Task: estimate the r2SCAN meta-GGA result for In$_{4}$Ga$_{3}$P$_{3}$As$_{4}$ (R3m, no. 160).
Answer: unit cell volume (hexagonal axes) 1044 Å³ and number of formula units Z 3

Task: estimate the r2SCAN+rVV10 result for Na2HgS2 (C2/m).
Answer: cell volume (Z = 2) 240.5 Å³ and volume per atom 24.05 Å³

Task: estimate the HSE06 hybrid DFT result for Ta$_{5}$W (P4/mmm, no. 123).
Answer: cell volume V 106.3 Å³, number of atoms in the cell 6 and volume per atom 17.72 Å³

Task: estimate the GGA-PBEsol result for Lu$_{2}$CuAl (P4/mmm, no. 123).
Answer: volume of the conventional unit cell 79.52 Å³, number of atoms in the cell 4 and volume per atom 19.88 Å³

Task: estimate the PET-MAD-S 1.6 (machine-learned potential) result for Pd$_{5}$Al$_{2}$ (C2/c, no. 15).
Answer: unit-cell volume 410.5 Å³, number of formula units Z 4 and volume per atom 14.66 Å³

Q: What does r2SCAN+SOC give for Sc$_{4}$InAl (P$\bar{6}$m2, no. 187)?
A: The unit-cell volume is 133.0 Å³ and the number of formula units Z is 1.

Q: What does GGA-PBEsol give for InAlGe (P6$_{3}$/mmc, no. 194)?
A: The volume of the unit cell (6 atoms) is 130.9 Å³.

Q: What does r2SCAN meta-GGA give for Pb4SrTe5 (R-3m)?
A: The unit cell volume (hexagonal axes) is 1067 Å³ and the number of formula units Z is 3.

Q: What does r2SCAN+rVV10 give for K$_{2}$ErSbTe$_{4}$ (P2/m, no. 10)?
A: The volume of the conventional unit cell is 277.8 Å³ and the number of formula units Z is 1.

Q: What does PET-OMAD-S (machine-learned potential) give for ZrScRh10 (C2/m)?
A: The unit cell volume is 343.3 Å³, the number of atoms in the cell is 24 and the volume per atom is 14.31 Å³.

Q: What does r2SCAN meta-GGA give for HfZr$_{2}$Fe$_{2}$Co$_{7}$ (C2, no. 5)?
A: The cell volume is 323.1 Å³ and the number of atoms in the cell is 24.

Task: estimate the GGA-PBEsol result for TlGeP (P3m1, no. 156).
Answer: unit cell volume (Z = 2) 154.3 Å³

Task: estimate the PET-OMAD-S+D3(BJ) (machine-learned potential) result for AlGaPSb (Cc).
Answer: unit cell volume 373.2 Å³ and number of formula units Z 4

Q: What does GGA-PBEsol give for TiW (P3m1)?
A: The unit cell volume (6 atoms) is 97.23 Å³ and the volume per atom is 16.20 Å³.

Q: What does r2SCAN+U give for Sr$_{2}$BiFeO$_{6}$ (P2$_{1}$/m, no. 11)?
A: The volume of the unit cell (Z = 2) is 267.0 Å³.

Q: What does MACE-MPA-0 (machine-learned potential) give for double perovskite cesium silver indium bromide (Fm$\bar{3}$m, no. 225)?
A: The unit-cell volume is 1422 Å³ and the number of formula units Z is 4.